Calculated properties

Task: estimate the r²SCAN result for Ca3In2NpN6 (space group #12).
Answer: net moment per formula unit 0.00 μB

Task: estimate the PBE result for Hf2Fe3Sb2 (space group R3m).
Answer: net moment per formula unit 0.00 μB

Q: What does SCAN+rVV10 give for D03 triiron aluminide?
A: The net moment per formula unit is 7.38 μB.

Task: estimate the LAK result for magnesium thiochromite (space group #227).
Answer: net moment per formula unit 6.00 μB

Q: What does PBE give for LiBeBr3 (space group #36)?
A: The net moment per formula unit is 0.00 μB.

Q: What does r²SCAN+rVV10 give for copper cadmium germanium sulfide (space group #7)?
A: The net moment per formula unit is 0.00 μB.

Task: estimate the PBE+U result for NaMg4VO7 (space group P63mc).
Answer: net moment per formula unit 0.00 μB

Task: estimate the HSE06 result for Ni3RhPt2 (space group #156) (remark: another spin order may be lower).
Answer: net moment per formula unit 4.71 μB

Task: estimate the r²SCAN result for 6H-Ba3CaRu2O9.
Answer: net moment per formula unit 0.00 μB

Task: estimate the r²SCAN result for infinite-layer CaFeO2 (space group #123) (remark: other calculations of this phase find no net moment).
Answer: net moment per formula unit 3.44 μB

Q: What does r²SCAN give for Y8ZnAl2 (space group #12)?
A: The net moment per formula unit is 1.25 μB.

Task: estimate the r²SCAN+U result for KFe3O4 (space group #122).
Answer: net moment per formula unit 0.00 μB